SevenNet-0 (machine-learned potential) gives ordered Ta0.25Nb0.75W0.5Mo1.5 (Immm) a volume of the conventional unit cell of 400.2 Å³ and a number of atoms in the cell of 24.

DFT (r2SCAN) predicts that AlNb3O9 (C2/c) has a volume of the conventional unit cell (Z = 4) of 800.3 Å³.

DFT (r2SCAN) predicts that GaCoFeSi (F-43m) has a volume of the conventional unit cell of 173.2 Å³ and a number of formula units Z of 4.

B3LYP gives Ga3BN4 (P-43m) a volume of the conventional unit cell (8 atoms) of 80.02 Å³.

DFT (r2SCAN) gives Al3Ti10Sb3 (Fmm2) a volume of the conventional unit cell (64 atoms) of 1123 Å³ and a volume per atom of 17.54 Å³.

r2SCAN+rVV10 predicts that Pb2PoSe (Fd-3m) has a volume of the conventional unit cell of 2074 Å³ and a number of atoms in the cell of 64.

DFT (PBE) predicts that cubic AlLaO3 has a volume of the conventional unit cell (5 atoms) of 55.34 Å³.

r2SCAN+U gives Ti2Mn3CdO8 (P2221) a volume of the conventional unit cell of 336.3 Å³, a number of atoms in the cell of 28 and a volume per atom of 12.01 Å³.